Computed values

DFT-r2SCAN run on L10 NiZn, (101) face, no spin finished: surface energy = 1.7 J m-2
r²SCAN with HSE06 band edges run on orthorhombic Li5AlO4 (Pbca, No. 61), C_O, site 8c at 0.01 0.51 0.75 (remark: further charges may be stable) finished: number of unpaired electrons in the +4 charge state = 0.00, number of unpaired electrons in the +2 charge state = 2, number of unpaired electrons in the +1 charge state = 3, number of unpaired electrons in the 0 charge state = 2, number of unpaired electrons in the -1 charge state = 1, number of unpaired electrons in the -2 charge state = 0.00